Calculations on Sc2AgAl2 (P4/mbm) with DFT-r2SCAN yield an absorption cross section per particle volume (C<sub>abs</sub>/V) for a small sphere immersed in water, 400 to 700 nm of 20 μm²/μm³ and an absorption cross section per particle volume (C<sub>abs</sub>/V) for a small sphere immersed in water, 700 to 1350 nm of 7.7 μm²/μm³.
With DFT-r2SCAN, we obtain for hexagonal LiV<sub>2</sub>B<sub>6</sub> (P6/mmm) an absorption cross section per particle volume (C<sub>abs</sub>/V) for a small sphere immersed in water, 400 to 700 nm of 20 μm²/μm³ and an absorption cross section per particle volume (C<sub>abs</sub>/V) for a small sphere immersed in water, 700 to 1350 nm of 4.1 μm²/μm³.
With DFT-r2SCAN, we obtain for orthorhombic Y<sub>3</sub>Ir<sub>2</sub>Si<sub>3</sub> (Cmcm) an absorption cross section per particle volume (C<sub>abs</sub>/V) for a small sphere immersed in water, 400 to 700 nm of 13 μm²/μm³ and an absorption cross section per particle volume (C<sub>abs</sub>/V) for a small sphere immersed in water, 700 to 1350 nm of 5.2 μm²/μm³.
Calculations on tetragonal BaMg<sub>2</sub>AgSi (I4mm) with DFT-r2SCAN yield an absorption cross section per particle volume (C<sub>abs</sub>/V) for a small sphere immersed in water, 400 to 700 nm of 17 μm²/μm³ and an absorption cross section per particle volume (C<sub>abs</sub>/V) for a small sphere immersed in water, 700 to 1350 nm of 6.1 μm²/μm³.